Computed values

Formula & Space group & Theory & Remark & Result \\
\hline
CoSn2 on a ZnSe(001) substrate & - & r2SCAN with HSE06 band edges & this method failed its lab check & electron barrier height 1.05 eV; hole barrier height 1.24 eV \\
SrMgPH & R-3m & r2SCAN shifted to the HSE06 gap & - & ordinary refractive index at 589 nm 2.49; index of refraction along c at a wavelength of 589 nm 2.57 \\
hexagonal La3Co2In3 & P-62m & r²SCAN & - & nearest-neighbour Co–In distance 3.02 angstrom; nearest-neighbour La–Co distance 3.06 angstrom \\
tetragonal ScTaAl & P4/nmm & r²SCAN & - & per-atom electron population of the occupied Sc(3d) states 1.7; occupied Sc 3d band center relative to the Fermi level -1.31 eV; per-atom electron population of the occupied Ta(5d) states 4.1; occupied Ta 5d band center relative to the Fermi level -1.75 eV; per-atom electron population of the occupied Al(3p) states 2.6; occupied Al 3p band center relative to the Fermi level -1.93 eV \\